Task: estimate the revTPSS result for Mg3Co2Ga7 (C2/c).
Answer: average volume per atom 16.1 Å³/atom

Q: What does r2SCAN+U+rVV10 give for HgCoCl4 (P-42c)?
A: The average volume per atom is 26.6 Å³/atom.

Q: What does r2SCAN give for LiSc2TaN4 (P21/m, #11)?
A: The average volume per atom is 11.0 Å³/atom.

Q: What does HSE06 give for NaLiMoO4 (I-4, #82)?
A: The average volume per atom is 16.3 Å³/atom.

Task: estimate the SevenNet-0 (machine-learned potential) result for NiCu3Al (I4mm, #107) (at 7.5 GPa).
Answer: average volume per atom 11.7 Å³/atom

Task: estimate the r2SCAN result for Ca2MgBeSb2H2 (P3m1, #156) ((3,3) superlattice).
Answer: average volume per atom 20.0 Å³/atom

Task: estimate the LDA result for YNiC2 (Amm2, #38).
Answer: average volume per atom 11.5 Å³/atom

Task: estimate the PET-OMat-S (machine-learned potential) result for ordered Hf0.5Ti1.5SiC3 (P3m1, #156) (biaxially strained by +1.5% in the (0001) plane).
Answer: average volume per atom 13.0 Å³/atom